Calculated properties

formula; symmetry; functional; remark; result
ZnAlSbTe; Pmc21; r2SCAN; -; "unit cell volume (16 atoms) 464.5 Å³; volume per atom 29.03 Å³"
orthorhombic germanium monotelluride; -; LDA; doubtful; "unit cell volume 207.8 Å³; number of formula units Z 4"
MgFe2O(PO4)2; Pnma; r2SCAN+U; -; "unit cell volume 636.7 Å³; number of atoms in the cell 56; volume per atom 11.37 Å³"
V5Mo2; I4/mmm; OFR2; -; "unit cell volume 191.9 Å³; number of formula units Z 2"
SrTi2GeO6; P4/mmm; MACE-MPA-0 (machine-learned potential); -; unit cell volume (Z = 1) 120.6 Å³
PdRh2O4; Fd-3m; LDA; -; unit cell volume (56 atoms) 632.5 Å³
TlAlPAs; R3m; MS1; -; unit cell volume (hexagonal axes, Z = 6) 606.5 Å³
CuAlGaO4; Imma; SOGGA; -; "unit cell volume 275.0 Å³; number of formula units Z 4"
CBr2Se4; Pna21; LDA; doubtful: it relaxed to a cell whose proportions differ from the given one's by over 8%; "unit cell volume 694.8 Å³; number of formula units Z 4"
LiLaMg2; P4/nmm; r2SCAN; -; "unit cell volume 205.8 Å³; number of formula units Z 2"
stishovite (SiO2); P42/mnm; PBEsol; -; "unit cell volume 47.20 Å³; number of formula units Z 2"
WO3; Pbca; r2SCAN; -; "unit cell volume 438.7 Å³; number of formula units Z 8"
CaOBr; C2/m; HSE06+D3(BJ); -; unit cell volume (12 atoms) 249.2 Å³
CaNiGa; P63/mmc; r2SCAN; -; "unit cell volume 120.1 Å³; number of formula units Z 2"
Bi2FeAlO6; P21/c; r2SCAN+U; -; unit cell volume (Z = 2) 229.4 Å³
Rb2KAgO2; Pnnm; r2SCAN+rVV10; -; "unit cell volume 279.1 Å³; number of formula units Z 2"
Pd12GaSb3; P4/mmm; r2SCAN; -; "unit cell volume 253.6 Å³; number of formula units Z 1"
MnIn4; Im-3m; PBEsol; -; unit cell volume (10 atoms) 228.1 Å³
Cu5FeAlRh5O13; P3m1; r2SCAN+U; -; "unit cell volume (25 atoms) 285.8 Å³; volume per atom 11.43 Å³"
Bi4S3Te3; C2/m; PBE+D3(BJ); -; "unit cell volume (20 atoms) 603.0 Å³; volume per atom 30.15 Å³"
Mg2TaN3; C2/c; HSE06; -; "unit cell volume 293.2 Å³; number of formula units Z 4"
Zn2SnGeO6; R3; PBE; -; "unit cell volume (hexagonal axes) 333.3 Å³; number of atoms in the cell 30"
Cu2NiO2; C2/c; r2SCAN+U; -; unit cell volume (20 atoms) 250.8 Å³
chernovite-(Y) (yttrium arsenate); -; MACE-MPA-0+D3(BJ) (machine-learned potential); -; "unit cell volume 323.1 Å³; number of atoms in the cell 24; volume per atom 13.46 Å³"